compound & space group & system & functional & remark & result \\
\hline
triclinic BiMnO(AsO₄) & P1̄, triclinic & - & r²SCAN+U & - & compression modulus 61 GPa \\
trigonal RbKTeO₃ & P3̄, trigonal & - & DFT (r2SCAN) & - & computed direct gap E_g,dir with spin-orbit coupling included 4.08 eV \\
orthorhombic Sc₃InO₆ & Cmc2₁, orthorhombic & - & DFT (r2SCAN) & - & formation energy per atom -3.2 eV/atom \\
C10H11Cl2NO2 & Pc & - & r²SCAN+rVV10 & - & ⟨V_Bader⟩(C) 9.2 Å^3; ⟨V_Bader⟩(H) 5.9 Å^3; ⟨V_Bader⟩(O) 16.2 Å^3; ⟨V_Bader⟩(N) 6.6 Å^3; ⟨V_Bader⟩(Cl) 30.5 Å^3 \\
rhombohedral CrSb₃S₈ & R3̄m, rhombohedral & - & r²SCAN+rVV10 & - & DOS at E_F with SOC 0.25 per eV per atom \\
Sb2PoSe2 & R3m & - & r²SCAN+rVV10 & - & electric field gradient V_zz at Po 15.7 ×10²¹ V/m²; asymmetry parameter of the electric field gradient at Po 0.00 \\
double perovskite Sr₂NdTaO₆ & - & strontium monovacancy (VSr) & r²SCAN with HSE06 band edges & - & no. of unpaired e⁻ (charge +1) 1; no. of unpaired e⁻ (charge 0) 0.00; no. of unpaired e⁻ (charge -1) 1; no. of unpaired e⁻ (charge -2) 0.00 \\
monoclinic Pd₃AgTe & P2₁/m, monoclinic & - & DFT (r2SCAN) & - & free-carrier plasma frequency 3.97 eV; Fermi velocity v_F (rms) 5.38 ×10⁵ m/s; interconnect figure of merit ρλ 18.0 ×10⁻¹⁶ Ω m²; minimum plasma frequency 2.64 eV; maximum Drude plasma frequency 4.83 eV; ρ_0λ along the best axis 12.5 ×10⁻¹⁶ Ω m² \\
melt-quenched amorphous CoNiZr (atomic ratio Co:Ni:Zr = 57:32:11) & - & - & DFT (r2SCAN) & a learned potential made the glass & dens. 8.606 g/cm^3; per-atom formation energy -0.017 eV/atom \\
orthorhombic W₅Cu & Cmmm, orthorhombic & - & HISS & - & average DOS within approximately ±0.4 eV of the Fermi level 0.488 states/eV per atom \\
amorphous Ge40Ga25Se35 & - & - & r²SCAN with HSE06's shift & a learned potential made the glass & index of refraction (n) for 1550 nm light 3.685 \\
tetragonal Cs₂HgO₂ & I4/mmm, tetragonal & n-type conduction & HSE06 + spin-orbit coupling & - & (S²σ/τ)_max at T = 300 K subject to abs(S) ≥ 100 μV/K 22 ×10¹⁰ W/(m K² s) \\